When CsK2Hg2Br7 in I4/mmm, No. 139 is calculated with r2SCAN+rVV10, the nearest-neighbour Hg–Br distance is 2.69 Å, the nearest-neighbour K–Br distance is 3.21 Å and the nearest-neighbour Cs–Br distance is 3.87 Å.
When Sr2Zn15Al2 in R-3m, No. 166 is calculated with r²SCAN, the closest Zn–Zn contact distance is 2.59 Å, the closest Al–Al contact distance is 2.61 Å and the nearest-neighbour Sr–Al distance is 3.20 Å.
When Fe3NiAs2 in Pmc21 is calculated with r²SCAN, the nearest-neighbour Ni–As distance is 2.34 Å and the nearest-neighbour Fe–As distance is 2.40 Å.
We ran r2SCAN+rVV10 on HgSbP in P3m1 and found that its nearest-neighbour Sb–P distance is 2.65 Å and its nearest-neighbour Hg–P distance is 2.93 Å.
When PtAu3Sn6 in P2_1/c, No. 14 is calculated with r²SCAN, the nearest-neighbour Pt–Sn distance is 2.67 Å and the nearest-neighbour Au–Sn distance is 2.72 Å.
We ran r²SCAN on LaMgIr2Ge2 in P-3m1, No. 164 and found that its nearest-neighbour Ir–Ge distance is 2.50 Å, its nearest-neighbour Mg–Ir distance is 2.84 Å and its nearest-neighbour La–Ge distance is 3.30 Å.
We ran r²SCAN on V2Rh3Cu in P2/m and found that its nearest-neighbour V–Rh distance is 2.55 Å and its nearest-neighbour Rh–Cu distance is 2.62 Å.
We ran r2SCAN+U on MgMnGe2O6 in C2/c, No. 15 and found that its nearest-neighbour Ge–O distance is 1.71 Å, its nearest-neighbour Mg–O distance is 2.06 Å and its nearest-neighbour Mn–O distance is 2.11 Å.
We ran r2SCAN+rVV10 on RbCaCdBr5 in C2/c, No. 15 and found that its nearest-neighbour Cd–Br distance is 2.59 Å, its nearest-neighbour Ca–Br distance is 2.78 Å and its nearest-neighbour Rb–Br distance is 3.36 Å.
We ran r2SCAN+rVV10 on Sr2Ni2Zn in R-3m and found that its nearest-neighbour Ni–Zn distance is 2.42 Å and its nearest-neighbour Sr–Ni distance is 2.80 Å.
We ran r2SCAN+rVV10 on K2CuTaSe4 in Fddd and found that its nearest-neighbour Ta–Se distance is 2.40 Å, its nearest-neighbour Cu–Se distance is 2.44 Å and its nearest-neighbour K–Se distance is 3.44 Å.
We ran r2SCAN+U+rVV10 on TlMnBr4 in P-1, No. 2 and found that its nearest-neighbour Mn–Br distance is 2.48 Å and its nearest-neighbour Tl–Br distance is 3.26 Å.
We ran r2SCAN+rVV10 on LaErPdTe3 in P2_1/m, No. 11 and found that its nearest-neighbour Pd–Te distance is 2.71 Å, its nearest-neighbour Er–Te distance is 2.92 Å and its nearest-neighbour La–Te distance is 3.17 Å.
We ran r²SCAN on ScTaSi2O8 in I-4m2 and found that its nearest-neighbour Si–O distance is 1.62 Å, its nearest-neighbour Ta–O distance is 2.04 Å and its nearest-neighbour Sc–O distance is 2.10 Å.
When Sr2ZnMoO6 in C2/m is calculated with r²SCAN, the nearest-neighbour Mo–O distance is 1.91 Å, the nearest-neighbour Zn–O distance is 2.08 Å and the nearest-neighbour Sr–O distance is 2.52 Å.
When Tl2HgBr4 in C2/m, No. 12 is calculated with r2SCAN+rVV10, the nearest-neighbour Hg–Br distance is 2.59 Å and the nearest-neighbour Tl–Br distance is 3.21 Å.
We ran r²SCAN on RbLiZnO2 in I-4m2 and found that its nearest-neighbour Li–O distance is 1.98 Å, its nearest-neighbour Zn–O distance is 1.98 Å and its nearest-neighbour Rb–O distance is 3.13 Å.
We ran r2SCAN+rVV10 on RbLiTlSe2 in C2/m, No. 12 and found that its nearest-neighbour Li–Se distance is 2.55 Å, its nearest-neighbour Tl–Se distance is 2.76 Å and its nearest-neighbour Rb–Se distance is 3.39 Å.
When La2Ni4GaSi in P-3m1 is calculated with r²SCAN, the nearest-neighbour Ni–Si distance is 2.39 Å, the nearest-neighbour Ni–Ga distance is 2.40 Å and the nearest-neighbour La–Ni distance is 2.87 Å.
When PdAg6Au12 in R-3, No. 148 is calculated with r²SCAN, the closest Au–Au contact distance is 2.87 Å, the nearest-neighbour Pd–Au distance is 2.87 Å and the closest Ag–Ag contact distance is 2.88 Å.
We ran r²SCAN on BaLaSi in Pnma, No. 62 and found that its nearest-neighbour La–Si distance is 3.08 Å and its nearest-neighbour Ba–Si distance is 3.40 Å.
When Cs2RbGdF6 in P2_1/c, No. 14 is calculated with r²SCAN, the nearest-neighbour Gd–F distance is 2.22 Å, the nearest-neighbour Rb–F distance is 2.73 Å and the nearest-neighbour Cs–F distance is 2.99 Å.
We ran r2SCAN+rVV10 on K3Tm2YSe6 in C2/m, No. 12 and found that its nearest-neighbour Tm–Se distance is 2.84 Å, its nearest-neighbour Y–Se distance is 2.87 Å and its nearest-neighbour K–Se distance is 3.24 Å.
When Sc2Zr3In3 in Pmmm, No. 47 is calculated with r²SCAN, the nearest-neighbour Zr–In distance is 3.10 Å, the nearest-neighbour Sc–In distance is 3.12 Å and the closest Zr–Zr contact distance is 3.17 Å.
We ran r²SCAN on YCd2SbO6 in R3, No. 146 and found that its nearest-neighbour Sb–O distance is 1.99 Å, its nearest-neighbour Cd–O distance is 2.21 Å and its nearest-neighbour Y–O distance is 2.21 Å.
When Cs2CaCdCl6 in Fm-3m, No. 225 is calculated with r2SCAN+rVV10, the nearest-neighbour Cd–Cl distance is 2.61 Å, the nearest-neighbour Ca–Cl distance is 2.68 Å and the nearest-neighbour Cs–Cl distance is 3.74 Å.
When K2LiInBi2 in Ibam, No. 72 is calculated with r2SCAN+rVV10, the nearest-neighbour In–Bi distance is 2.99 Å, the nearest-neighbour Li–Bi distance is 3.01 Å and the nearest-neighbour K–Bi distance is 3.60 Å.
We ran r²SCAN on VFeNiGa in I-4m2, No. 119 and found that its nearest-neighbour Fe–Ga distance is 2.50 Å, its nearest-neighbour V–Fe distance is 2.50 Å and its nearest-neighbour V–Ni distance is 2.50 Å.
When C18H24N2O4 in P-1, No. 2 is calculated with r2SCAN+rVV10, the nearest-neighbour H–O distance is 1.03 Å, the nearest-neighbour C–H distance is 1.08 Å, the nearest-neighbour C–O distance is 1.22 Å, the nearest-neighbour C–N distance is 1.34 Å and the closest C–C contact distance is 1.38 Å.
When ScTi2PtN in I4/mcm, No. 140 is calculated with r²SCAN, the nearest-neighbour Ti–N distance is 2.09 Å, the nearest-neighbour Sc–N distance is 2.20 Å and the nearest-neighbour Ti–Pt distance is 2.67 Å.
We ran r2SCAN+rVV10 on LiC5H3O2N4·2H2O in P1, No. 1 and found that its nearest-neighbour O–H distance is 0.98 Å, its nearest-neighbour N–H distance is 1.03 Å, its nearest-neighbour C–H distance is 1.08 Å, its nearest-neighbour C–O distance is 1.25 Å, its nearest-neighbour C–N distance is 1.31 Å and its nearest-neighbour Li–O distance is 1.88 Å.
We ran r²SCAN on NbNi14In in P4/mmm and found that its closest Ni–Ni contact distance is 2.44 Å, its nearest-neighbour Nb–Ni distance is 2.54 Å and its nearest-neighbour Ni–In distance is 2.54 Å.